## BiRh2Se2 (space group P21/m, no. 11)
hybrid DFT (HSE06) results
calculated fundamental gap including spin–orbit effects: 0.00 eV

## Y4SnTe3 (space group I4/mmm)
r2SCAN+rVV10 results
calculated fundamental gap including spin–orbit effects: 0.00 eV